r2SCAN run on In3AlSbAs3 (space group P3m1) finished: volume of the unit cell (8 atoms) = 229.5 Å³
LDA run on cadmium germanium nitride (space group No. 156) finished: cell volume = 53.01 Å³, number of atoms in the cell = 4
MACE-MPA-0+D3(BJ) (machine-learned potential) run on CsO (space group Immm) finished: unit cell volume (8 atoms) = 218.4 Å³, volume per atom = 27.30 Å³
r2SCAN+rVV10 run on TiSn2O4 (space group No. 135) finished: volume of the unit cell (28 atoms) = 424.5 Å³
PBEsol run on Li4I3Cl (space group No. 221) finished: cell volume V = 190.4 Å³, number of atoms in the cell = 8
PET-OMat-S (machine-learned potential) run on Ir4PtNi2Al (space group R-3m) finished: conventional cell volume (hexagonal axes, Z = 3) = 328.7 Å³
r2SCAN+SOC run on IrRhAl2 (space group No. 225) finished: unit-cell volume = 213.0 Å³, number of atoms in the cell = 16
r2SCAN run on Na2Cu2ZrSe4 (space group No. 12) finished: unit cell volume (18 atoms) = 377.0 Å³